First-principles data

Task: estimate the r2SCAN result for AuGaSn in F-43m, cubic.
Answer: lowest optical-branch frequency at the BZ center (negative for an imaginary mode) 115.2 1/cm, average linear CTE at room temperature 16.27 ×10⁻⁶ K⁻¹, Grüneisen parameter at room temperature 2.081, constant-pressure heat capacity (Cp) at room temperature 76.08 J/(mol K) and 298.15 K entropy 139.77 J/(mol K)

Q: What does r2SCAN give for Li2PdH5 in Cmcm, orthorhombic?
A: The formation energy relative to the convex hull is 51 meV per atom, the E_coh per atom is 2.63 eV atom⁻¹, the N(E_F) is 0.04 per eV per atom, the bare Sommerfeld coefficient is 0.72 mJ/(mol K²) and the mass density is 2.87 g/cc.

Q: What does r2SCAN give for FeCo5Ga6 in Immm, orthorhombic?
A: The formation energy relative to the convex hull is 73 meV per atom, the E_coh per atom is 3.92 eV atom⁻¹, the N(E_F) is 0.30 per eV per atom, the bare Sommerfeld coefficient is 8.6 mJ/(mol K²) and the mass density is 9.05 g/cc.

Task: estimate the PBEsol+DMFT result for Pd2NiSi4 in C2/m, monoclinic (-0.8% uniaxial strain along [100]).
Answer: electronic heat capacity coefficient 5.600 mJ/(mol K²)

Q: What does r2SCAN+U give for caesium hexafluorocobaltate(IV) (Cs2CoF6) in Fm-3m, cubic?
A: The constant-volume heat capacity (Cv, 50 K) is 71.1 J/(mol K), the constant-volume heat capacity (Cv, 100 K) is 112.5 J/(mol K), the constant-volume heat capacity (Cv, 200 K) is 164.7 J/(mol K), the constant-volume heat capacity (Cv, 298 K) is 189.9 J/(mol K), the constant-volume heat capacity (Cv, 600 K) is 214.2 J/(mol K) and the constant-volume heat capacity (Cv, 1000 K) is 220.5 J/(mol K).

Experiment gives CdGa2S4 (I-4) a heat capacity of 162 J/(mol K) (300 K).
Task: estimate the r2SCAN, harmonic, at constant volume result for cadmium thiogallate (CdGa2S4) (element: Cd).
Answer: harmonic vibrational heat capacity at 298 K calculated with r2SCAN 156.8 J/(mol K)

Task: estimate the r2SCAN+rVV10 result for Ba3Pt4Bi4 in P-1, triclinic.
Answer: formation energy relative to the convex hull 31 meV per atom, E_coh per atom 4.52 eV atom⁻¹, N(E_F) 0.51 per eV per atom, bare Sommerfeld coefficient 13.3 mJ/(mol K²), mass density 10.61 g/cc and spin-orbit-corrected formation energy per atom -0.691 eV atom⁻¹

Task: estimate the r2SCAN result for Fe5Al in C2/m, monoclinic.
Answer: formation energy relative to the convex hull 38 meV per atom, E_coh per atom 4.59 eV atom⁻¹, N(E_F) 0.65 per eV per atom, bare Sommerfeld coefficient 9.24 mJ/(mol K²) and mass density 7.05 g/cc

Q: What does PBEsol+DMFT give for Rh5Co in P4/mmm, tetragonal (at 3 GPa)?
A: The electronic heat capacity coefficient is 35.370 mJ/(mol K²).

In experiments on NiWO4 (P2/c), the standard entropy is 28.2 cal/(mol K) (298 K).
Q: What does r2SCAN+U give for nickel(II) tungstate (NiWO4) in C2/m, monoclinic?
A: The phonon entropy at 50 K is 6.6 J/(mol K), the phonon entropy at 100 K is 27.0 J/(mol K), the phonon entropy at 200 K is 74.4 J/(mol K), the phonon entropy at 298 K is 114.0 J/(mol K), the phonon entropy at 600 K is 201.6 J/(mol K) and the phonon entropy at 1000 K is 273.0 J/(mol K).

Q: What does r2SCAN+rVV10 give for KAmSe4 in P4/nbm, tetragonal?
A: The formation energy relative to the convex hull is 0.0 meV per atom, the E_coh per atom is 3.60 eV atom⁻¹, the N(E_F) is 0.32 per eV per atom, the bare Sommerfeld coefficient is 4.62 mJ/(mol K²), the mass density is 6.10 g/cc and the spin-orbit-corrected formation energy per atom is -1.222 eV atom⁻¹.

Task: estimate the PBEsol+DMFT result for MgZrNi2 in P4/mmm.
Answer: electronic heat capacity coefficient 8.916 mJ/(mol K²)